We ran r2SCAN, for the best-conducting or the mean polarisation on Rh6ScP4 [P-6] (remark: above a zero of ε1 at 0.91 eV that is too damped to count) and found that its lowest plasmon excitation energy (polarization-averaged or polarized along the best-conducting direction) is 21.69 eV. We ran PBEsol, for the best-conducting or the mean polarisation on Li16Cu32GaGe3Si12 [Im-3m] (wavelength: 633, thickness: 10) and found that its lowest plasmon excitation energy (polarization-averaged or polarized along the best-conducting direction) is 2.02 eV. When RhFe6Si [P4/mmm] is calculated with r2SCAN, for the best-conducting or the mean polarisation (remark: above a zero of ε1 at 7.10 eV that is too damped to count), the lowest plasmon excitation energy (polarization-averaged or polarized along the best-conducting direction) is 16.76 eV.